HSE06 hybrid DFT predicts that CdCaTe2 in P4/mmm has a unit cell volume of 122.0 Å³, a number of formula units Z of 1 and a volume per atom of 30.49 Å³.
HSE06 hybrid DFT predicts that SnHgS in Pmn21 has a unit cell volume (6 atoms) of 174.6 Å³ and a volume per atom of 29.10 Å³.
r2SCAN meta-GGA gives SnScNaO4 in Pmc21 a unit cell volume of 334.0 Å³ and a number of formula units Z of 4.
DFT-LDA gives Ti2C in P42/mnm a unit cell volume of 75.39 Å³ and a number of atoms in the cell of 6.